DFT results

At the r2SCAN+U level, hexagonal Mn5(AsO4)3Cl (space group P63/m) shows an electrons per atom (filled shells, O 2p) of 5.1, a band centre from the valence band top (filled shells, O 2p) of -3.76 eV, an electrons per atom (filled shells, Cl 3p) of 5.6 and a band centre from the valence band top (filled shells, Cl 3p) of -2.58 eV.
At the r²SCAN level, HfTi2Sb (space group Cmcm) shows a states at Fermi level with spin-orbit coupling of 0.42 per eV per atom.
At the r²SCAN level, MnPtZn (space group Imm2) (remark: metallic, and in good metals electrons carry most of the heat) shows a bulk over shear modulus of 2.52, a longitudinal sound speed of 4.38 km/s, a transverse sound speed of 2.23 km/s, a mean sound speed of 2.50 km/s, a Debye temperature of 306 K and a minimum lattice thermal conductivity of 0.83 W/(m K).
According to r2SCAN+rVV10, trigonal SrZnSbO (space group P3m1) has a calculated band gap with spin-orbit coupling of 0.00 eV.
According to GGA-PBEsol, triclinic K2Mo2O7 (space group P-1) has a formation energy of -2.12 eV per atom.
At the HSE06 level, C20H10CoN12 (space group P-1) shows a calculated band gap of 3.54 eV.
According to r2SCAN+U+rVV10, monoclinic CsTlCoCl6 (space group C2) has a hole mass (along b) of 6.7 m_e and a hole mass (at 9° from a) of 16 m_e.
According to r²SCAN, Mg3WN3 (space group Cmcm) has a states at the Fermi level per eV per atom of its element (W 5d) of 0.13 and a states at the Fermi level per eV per atom of its element (N 2p) of 0.018.
According to HSE06, a substitutional Lu impurity at the Ca site (Lu_Ca) (site 1 of 2) in rhombohedral NaCa2AgBr6 (space group R3) (1 out of 6) (remark: doubtful: it includes the strain energy of another functional's geometry) has a substitution energy of 2.24 eV.
At the GGA-PBEsol level, Pd2Cu3 (space group I4/mmm) shows a calculated band gap of 0.00 eV.
According to r²SCAN, defect chalcopyrite MnGa2S4 (calculated at 600 K) has a median free path (heat carriers) of 54 nm, a median speed (heat carriers) of 2.7 km/s and a median lifetime (heat carriers) of 18 ps.
At the r²SCAN level, SrPdIn (space group Pnma) shows a resistivity rise at 300 K of 0.34 % per K, a resistivity at 77 K of 5.2 μΩ cm, a resistivity of 8nm wire along best of three axes at 300 K of 24 μΩ cm, a current weighted mean free path at 300 K of 8.5 nm, a Drude lifetime at 300 K of 13 fs and an electronic thermal conductivity by Wiedemann Franz at 300 K of 29 W/(m K).
According to r2SCAN+rVV10, triclinic C9H10EuN3O9 (space group P-1) has an electron effective mass of 19.00 electron masses.
According to r²SCAN, orthorhombic CsHSi2O5 (space group Pnma) (remark: has imaginary modes; without LO-TO splitting) has a highest zone-center phonon of 1403 cm⁻¹.
According to r²SCAN, double perovskite Ba2InNbO6 has a lattice thermal conductivity along a at 300 K by the Boltzmann equation in r2SCAN of 5.65 W/(m K), a lattice thermal conductivity along b at 300 K by the Boltzmann equation in r2SCAN of 5.65 W/(m K), a lattice thermal conductivity along c at 300 K by the Boltzmann equation in r2SCAN of 5.65 W/(m K), a free path beyond which half of the heat is carried at 300 K by the Boltzmann equation in r2SCAN of 9.0 nm, a mean lattice thermal conductivity with one isotope of each element at 300 K by the Boltzmann equation in r2SCAN of 5.66 W/(m K) and a share of the heat-carrying phonons' scattering that is by four-phonon collisions at 300 K by the Boltzmann equation in r2SCAN of 13.3 %.
At the r2SCAN+rVV10 level, tetragonal MgZr3Bi2 (space group P-4m2) shows a volume of 23.4 Å³ per atom.
According to r²SCAN, tetragonal ordered Mg0.75Zn0.25O(1 1 0) (space group P4/mmm) (Mg3ZnO4-terminated, with Mg3ZnO4 beneath) has a calculated gap at face of 2.91 eV.
At the r²SCAN level, tetragonal Ti4TaAg3Al2 (space group P4mm) shows a phonon-limited resistivity at 300 K of 42.7 μΩ cm.
At the r²SCAN level, monoclinic Re2Fe3Al4(1 0 0) (space group C2/m) shows a surface energy of 2.09 J/m².
According to r2SCAN+rVV10, C6H8KN5O2 (space group C2/c) has an electrons per atom (filled shells, K 3p) of 6.0, a band centre from the valence band top (filled shells, K 3p) of -10.87 eV, an electrons per atom (filled shells, C 2p) of 2.8, a band centre from the valence band top (filled shells, C 2p) of -4.43 eV, an electrons per atom (filled shells, O 2p) of 5.1 and a band centre from the valence band top (filled shells, O 2p) of -2.89 eV.
According to r²SCAN, trigonal V4N(01-11) (space group P3121) has a surface energy of 2.62 J/m².
At the r2SCAN+rVV10 level, a neutral missing As atom (V_As) in tetragonal In2GaAs3 (space group I-4m2) (2c site (0, 0.5, 0.25), under As-rich conditions) shows a unrelaxed formation energy of 2.76 eV.
According to r²SCAN, ScPTe (space group Pnma) has a field gradient Vzz (Te) of 5.87 ×10²¹ V/m² and a field gradient's asymmetry (Te) of 0.28.
At the HSE06 level, tetragonal LaTi2Al4 (space group I4/mmm) shows a lowest optical phonon at the zone centre (negative if imaginary) of 123.7 cm⁻¹.
According to r2SCAN+rVV10, P42/mnm TaO2(100) on Ia-3 Dy2O3(110) (remark: this method failed a lab check: work of separation) has a work of separation of 1.32 J/m².
According to r²SCAN, a dilute Co solute in Al3TiN4 (space group Pm-3m) (remark: it replaces Al; with a chemical potential of -2.23 eV for the replaced atom) has a heat of solution from its element of -1.24 eV.
At the r²SCAN level, monoclinic La6Ir3Sn (space group P21/m) shows a nearest neighbours (La–Ir) of 2.81 Å and a nearest neighbours (La–Sn) of 3.31 Å.
At the r²SCAN level, cubic La3S4 (space group I-43d) shows a cohesive energy of 5.84 eV per atom. As measured, La3S4 (I-43d) has a cohesive energy of 971.2 kcal/mol.
At the r²SCAN level, tetragonal AgZn2GaS4(0 0 1) (space group I-42m) (terminated by half a layer of Zn, with 2 S beneath) shows an outer atoms move out from slab middle (Zn) of -1.14 Å.
According to r2SCAN shifted to the HSE06 gap, cubic Ba2GdNpO6 (space group Fm-3m) has an onset of direct absorption at 10 per μm of 5.31 eV, a direct absorption at 589 nm of 0.00 per μm and an efficiency of an ideal solar cell 0.5 μm thick by direct absorption of 1.3 %.
At the r²SCAN level, rhombohedral Y2Pd3Au3 (space group R32) shows a states at the Fermi level of 0.50 per eV per atom.
At the r2SCAN shifted to the HSE06 gap level, Mg3SeS2 (space group Immm) shows a refractive index at long wavelengths of 2.30, an electronic permittivity of 5.27, a refractive index at 589 nm of 2.38, a birefringence at long wavelengths of 0.001, a birefringence at 589 nm of 0.002 and a Abbe number of 22.